Calculated properties

Calculations on AgCoPd2 [No. 166] with r²SCAN yield a magnitude of CQ(Pd) of 86.5 MHz, a highest nuclear quadrupole resonance frequency of palladium of 25.9 MHz, an electric field gradient (EFG) Vzz at silver nuclei of -1.01 ×10²¹ V/m² and a silver electric field gradient (EFG) asymmetry parameter of 0.00.

With r²SCAN, we obtain for Cu3Ga8Ni2 [No. 65] a volume of 14.5 Å3/atom.

With r2SCAN+rVV10, we obtain for Ag2Sb2Sr [No. 139] a mean imaginary dielectric constant ε₂ due to interband transitions at wavelengths of 800 to 2500 nm of 16.

With r2SCAN with HSE06 band edges, we obtain for a F-for-O substitution in O3SeZn [No. 62] (Wyckoff position 8d at (0.19, 0.08, 0.37), chemical potential limit that minimizes the defect formation energy) an E_f(q = +1, EF = E_VBM) of -0.85 eV, an E_f(q = 0, EF = E_VBM) of 1.69 eV and an E_f(q = -1, EF = E_VBM) of 4.98 eV.

Calculations on Nb2Ta3W3 [No. 71] with r²SCAN yield a volume-normalised absorption cross-section of a small spherical particle in water over 400–700 nm of 12 μm²/μm³ and a volume-normalised absorption cross-section of a small spherical particle in water over 700–1350 nm of 5.0 μm²/μm³.

Calculations on the (110) surface of Tl3SbTeS2 [Cm] with band alignment in G0W0 (on r2SCAN's bands) yield a surface G0W0 ionization potential of 5.07 eV and an EA (G0W0, most stable surface) of 3.70 eV.

With G0W0@r2SCAN, we obtain for Ta2WB2 [P4/mbm] (start: r²SCAN) an excited-electron lifetime at 2 eV from one-shot GW of 16.0 fs, a G0W0 electron inelastic scattering length at 2 eV of 8.6 nm, a G0W0 hole lifetime at 2 eV of 17.4 fs, an inelastic mean free path (IMFP) of 2 eV holes from G₀W₀ of 5.9 nm and a G0W0 electron inelastic scattering length at 5 eV of 1.3 nm.

With r²SCAN, we obtain for GaO3Sc [No. 148] a first moment of the normalized scandium partial phonon density of states of 293 cm⁻¹, a first moment of the normalized gallium partial phonon density of states of 225 cm⁻¹ and a first moment of the normalized oxygen partial phonon density of states of 446 cm⁻¹.

Calculations on C14H11F6N2OP [P-1] with HSE yield a theoretical band gap Eg of 2.85 eV.

With r²SCAN, we obtain for Ag3In2SbSe6 [P-3m1] a mean atoms-in-molecules (AIM) charge on Ag of 0.42 e, a mean atoms-in-molecules (AIM) charge on In of 1.19 e, a mean atoms-in-molecules (AIM) charge on Sb of 0.98 e and a mean atoms-in-molecules (AIM) charge on Se of -0.77 e.

With r²SCAN, we obtain for GaPd3Sb4Sr2 [No. 115] a volume of 24.1 Å3/atom.

Calculations on the (11-20) surface of Sc2SnN [R-3m] (4.9 Å film) with r2SCAN+D3(BJ) yield a surface energy of 1.80 J m⁻².

Calculations on Gd4S12Si3 [No. 14] with r²SCAN yield a μ0M of 0.37 T.

Calculations on CuPdSn2 [No. 11] with r²SCAN yield a CIELAB lightness L* of 86, a CIELAB a* (+ red, − green) of 1, a b* (CIELAB color) of 4 and a colour coordinate C* (CIELAB) of 4.

With r2SCAN+rVV10, we obtain for non-crystalline (HfO2)0.57(TiO2)0.23(MgO)0.2 (remark: a learned potential made the glass) a mass density ρm of 7.29 g/cm^3.

With r2SCAN+rVV10, we obtain for CdRb2Se4Th [No. 10] an electric field gradient (EFG) Vzz at cadmium nuclei of 6.20 ×10²¹ V/m², a cadmium electric field gradient (EFG) asymmetry parameter of 0.40, an electric field gradient (EFG) Vzz at thorium nuclei of 9.62 ×10²¹ V/m², a thorium electric field gradient (EFG) asymmetry parameter of 0.30, a magnitude of CQ(Th) of 724 MHz and a highest nuclear quadrupole resonance frequency of thorium of 213 MHz.

Calculations on P6/mmm AlB2(0001) on P-43m Cu3VSe4(110) with r2SCAN+rVV10 yield a shortest nearest-neighbour distance across the interface of 2.10 Å and an interfacial dipole shift of 0.36 eV.

With r2SCAN shifted to the HSE06 gap, we obtain for Ag8Ba2Se7 [No. 31] a theoretical E_onset − Eg of 0.36 eV, an E_onset (direct absorption, α = 10/μm) of 2.07 eV, an absorption coefficient at 589 nm from direct transitions of 12 per μm and an ideal solar cell efficiency η (thickness L = 0.5 μm, direct absorption) of 21.7 %.

With r²SCAN, we obtain for CMg2NZr4 [No. 164] a shear modulus of 53.4 GPa, an elastic modulus of 136 GPa, a Poisson's ratio σ of 0.27, a crystallographic density Dx of 4.89 g/cm^3, a hydrostatic bulk modulus of 98.4 GPa and an elastic anisotropy (universal index) of 1.4.

Calculations on AgAsCa [No. 62] (temp. 300 K) with r²SCAN yield a lattice thermal conductivity of 1.3 W/(m K), a κL (isotopically pure) of 1.3 W/(m K), a lattice thermal conductivity at a crystallite size of 100 nm of 1.0 W/(m K), a thermal diffusivity α (lattice only) of 0.71 mm²/s, a constant-volume heat capacity of 1.86 MJ/(m³ K) and a specific-heat-weighted anharmonic phonon linewidth in percent of frequency of 3.7.

With r²SCAN, we obtain for SiGe [R-3m] (+3% biaxial strain in the (11-20) plane, other dimensions held) an average nearest-neighbor distance of 2.439 Å, a shortest bond length from Ge to its first coordination sphere of 2.458 Å and a maximum distance from Ge to its first-shell neighbors of 2.516 Å.

Calculations on Cu2BS3 [Cc] with r²SCAN yield a shear modulus of 43.0 GPa, an elastic modulus of 114 GPa, a Poisson's ratio σ of 0.32, a crystallographic density Dx of 4.28 g/cm^3, a hydrostatic bulk modulus of 105 GPa and an elastic anisotropy (universal index) of 0.84.

Calculations on Cl10Cu3Rb4 [No. 139] with r2SCAN+rVV10 yield an E_form of -1.54 eV per atom.

With r²SCAN, we obtain for BiCa2O6Pd [No. 14] a mean atoms-in-molecules (AIM) charge on Ca of 1.61 e, a mean atoms-in-molecules (AIM) charge on Bi of 2.33 e, a mean atoms-in-molecules (AIM) charge on Pd of 1.42 e and a mean atoms-in-molecules (AIM) charge on O of -1.16 e.